With MS-PBEl, we obtain for CsKZrF6 in P312 a unit cell volume (Z = 1) of 225.8 Å³.